First-principles data

With r²SCAN with HSE06 band edges, we obtain for Si vacancy in Ag4CdSi2S7 [Cc] (site 4a at 0.14 0.19 0.72, in the growth that favours it most) a formation energy (charge 0, Fermi level at VBM) of 1.32 eV, a formation energy (charge -2, Fermi level at VBM) of 3.69 eV and a formation energy (charge -4, Fermi level at VBM) of 8.28 eV.
With r²SCAN+rVV10, we obtain for SrTl(110)/TiNiSn(110) a closest atomic contact across the interface of 2.86 Å and an interfacial dipole of -1.11 eV.
With DFT (r2SCAN), we obtain for a native nitrogen interstitial in a-SiN1.333 (site-averaged, E_F − E_VBM = 0, N2 molecules as the reservoir) (remark: the same calculation in HSE06 failed its lab check in oxides; a learned potential made the glass) a formation energy of the +1 charge state of 1.65 eV, a formation energy of the 0 charge state of 1.77 eV, a formation energy of the -1 charge state of 2.56 eV, a formation energy of the -2 charge state of 4.50 eV and a formation energy of the -3 charge state of 6.27 eV.
With hybrid DFT (HSE06), we obtain for SrMgO2 [Pnma] an ion-clamped dielectric constant of 3.21, a refractive index (RI) of 1.79, a Δn of 0.007, an electronic zero-frequency reflectivity R(0) of 0.080 and an electronic polarizability of 5.59 Å³ per formula unit.
Calculations on Cd6MnO8 [Fm-3m] with DFT (r2SCAN) yield an integrated intensity of the strongest infrared band of 2797 km/mol per formula unit, a total IR intensity per unit volume of 46.01 km/mol per Å³, a strongest IR peak intensity normalized to the sum of all IR intensities of 31 % and a highest Γ-point phonon frequency without LO–TO splitting of 546 cm^-1.
With DFT (r2SCAN), we obtain for ScMnRuAl [F-43m] a critical temperature for antiferromagnetic order of 250 K, a MFA critical temperature T_c of 405 K, a Weiss constant θ of 262 K, an energy width of the spin-wave spectrum of 89 meV, a spin-wave velocity along the fastest direction of 18 km s⁻¹ and a minimum magnon velocity v_min of 9.8 km s⁻¹.
With DFT (r2SCAN), we obtain for orthorhombic SrPdS2 [Cmcm, No. 63] a ΔE_f of -1.38 eV/atom.
Calculations on trigonal AgMnCrCl6 [P-31c, No. 163] with r²SCAN+U yield a magnetic moment per atom of 0.89 μB/atom.
With DFT (r2SCAN), we obtain for orthorhombic Sc2TiNiCu2Al3 [Amm2, No. 38] a rigidity modulus of 53.5 GPa, a Young's modulus of 139 GPa, a Poisson's ratio (μ) of 0.30, a ρ_calc of 4.80 g/cm3, a bulk modulus (K) of 117 GPa and a universal anisotropy of 4.9.
With r²SCAN+rVV10, we obtain for SrAgP(0001)/Si(111), coincidence cell 2 a closest atomic contact across the interface of 2.27 Å.
With DFT (r2SCAN), we obtain for the (100) surface of Heusler Cu2MnSn a work function φ of 4.31 eV.
Calculations on orthorhombic TaW2Mo [Immm, No. 71] with DFT (r2SCAN) yield a Drude plasma energy ħΩ_p of 6.73 eV, an rms Fermi velocity ⟨v_F²⟩^(1/2) of 8.68 ×10⁵ m/s, a ρ_0λ product of 9.96 ×10⁻¹⁶ Ω m², a plasma frequency along the direction where it is lowest of 6.55 eV, a maximum Drude plasma frequency of 6.85 eV and a product of resistivity and electron mean free path along the most favourable axis of 9.72 ×10⁻¹⁶ Ω m².